First-principles data

- uranyl sulphate (UO2(SO4)) (P42/m, no. 84), compare: structure: PBEsol band gap in PBEsol 2.37 eV